DFT results

| Crystal | Space group | Functional | Unit cell volume (16 atoms) [Å³] | Volume per atom [Å³] |
|---|---|---|---|---|
| ScIn2AlN4 | Cmmm, #65 | SevenNet-0 (machine-learned potential) | 187.0 | 11.69 |